DFT results

Sr2LaTaO6 (C2/m) / r²SCAN / effective electron mass in the b direction 0.58 m_e / electron effective mass in a direction tilted 3 degrees from the c axis 0.70 m_e / electron effective mass at 3° from the normal to the bc plane 3.7 m_e
Cu2ZnSiSe2S2 (Fmm2) / r²SCAN / low-frequency dielectric constant 9.9
Mg2Ni2AuZn5 (P4/mbm, #127) / r²SCAN / Bader volume averaged over Mg sites 6.0 Å3 / Bader volume averaged over Ni sites 16.7 Å3 / Bader volume averaged over Au sites 23.4 Å3 / Bader volume averaged over Zn sites 15.6 Å3
RuCu8Al3 (P3m1, #156), v_Cu^{0} (site 6 of 8), 36-atom simulation cell / optB88-vdW / density of states N(E) averaged over approximately EF ± 0.4 eV 0.377 states/eV per atom